Calculated properties

Compound & Space group & Method & Refractive index n_a at 589 nm & Refractive index n_b at 589 nm & Refractive index at 589 nm for light polarized along c & measured \\
\hline
Cs2Be3S4 (cesium beryllium sulfide) & Ibam & r2SCAN shifted to the HSE06 gap & 2.13 & 2.13 & 2.10 & - \\
beta-SbBr3 & - & r2SCAN+rVV10 shifted to the HSE06 gap & 2.21 & 2.37 & 2.29 & SbBr3 (orthorhombic): refractive index 1.74 (at 589 nm, 298 K); SbBr3 (phase not stated): refractive index 1.74 (at 589 nm, anisotropic crystal) \\